Computed values

crystal & symmetry & case & method & remark & result \\
\hline
Sc2FeCo2 & Immm & - & DFT-r2SCAN & - & DOS at the Fermi level 0.65 per eV per atom \\
K2ZrO3 & Pnma & (011) surface & DFT-r2SCAN & - & surface ionization potential 3.8 eV \\
monoclinic Sr2(AsO4)Cl & P2_1/c & - & DFT-r2SCAN & - & ΔEf -2.5 eV per atom \\
monoclinic Ba8FeNb6O24 & C2/m & - & r2SCAN+U shifted to the HSE06 gap & - & refractive index in the long-wavelength limit 2.20; high-frequency dielectric constant 4.83; real refractive index (589 nm) 2.31; long-wavelength Δn 0.072; Δn at 589 nm 0.074; E_onset (direct absorption, α = 1/μm) 2.28 eV \\
monoclinic LaCuMgSe3 & P2_1/m & - & DFT-r2SCAN & - & mean atomic volume 23 A^3/atom \\
Ag2Ga2SeS3 & C2 & Ga vacancy, in the growth that favours it most & r2SCAN with HSE06 band edges & - & formation energy E_f of the defect with charge -3 for a Fermi level at the top of the valence band 5.91 eV \\
W3SiGe5 & C2 & +1.8% shear strain between [001] and [010] & PET-MAD-S 1.6 (machine-learned potential) & - & lowest q = 0 optical phonon frequency ν_opt (minus sign if imaginary) 120.0 cm^-1 \\
tetragonal CrRu4 & I4/m & - & PBEsol+DMFT & - & maximum long-time d-shell magnetic moment in the paramagnetic phase 0.573 μB; largest instantaneous d-shell magnetic moment 2.158 μB; ratio of the quasiparticle effective mass to the band mass 1.320 \\
triclinic CuCdCl4·4H2O & P-1 & - & r2SCAN+U+rVV10 & - & Vzz(Cu) -15.0 ×10²¹ V/m²; quadrupole asymmetry parameter for copper 0.50; magnitude of e²qQ/h at the Cu site 79.9 MHz; position of the highest-frequency peak in the copper NQR spectrum 41.5 MHz; Vzz(Cd) -3.14 ×10²¹ V/m²; quadrupole asymmetry parameter for cadmium 0.39 \\
monoclinic YMo2SbO9 & C2/c & F replacing O (F(O)), site 8f at 0.08 0.01 0.9 & r2SCAN with HSE06 band edges & - & (0/+) thermodynamic transition level above the valence band edge 2.67 eV; donor ionization energy (0/+) 1.56 eV; acceptor ionization energy (−/0) 3.72 eV; (−/0) thermodynamic transition level below the conduction band edge 0.51 eV \\
rhombohedral Mo2O3 & R-3c & temperature: 300 & r2SCAN+U & without scattering by spins & largest eigenvalue of κ_lat (r2SCAN+U, phonon BTE, T = 300 K) 41.09 W/m·K; r2SCAN+U BTE mean phonon thermal conductivity at 300 K neglecting phonon-isotope scattering 31.42 W/m·K; r2SCAN+U phonon thermal conductivity in the a direction at 300 K from Boltzmann transport theory 24.46 W/m·K; lattice thermal conductivity along the b axis at 300 K (BTE, r2SCAN+U) 24.46 W/m·K; κph ∥ c (300 K, BTE, r2SCAN with Hubbard U) 41.09 W/m·K \\
hexagonal CsV3O6(TeO3)2 & P6_3 & - & DFT-r2SCAN & - & 5p-projected electron count per Cs site in the occupied bands 6.0; normalized first moment of the occupied Cs 5p projected density of states about the VBM -5.88 eV; 3d-projected electron count per V site in the occupied bands 2.9; normalized first moment of the occupied V 3d projected density of states about the VBM -3.17 eV; 5s-projected electron count per Te site in the occupied bands 1.3; normalized first moment of the occupied Te 5s projected density of states about the VBM -7.85 eV \\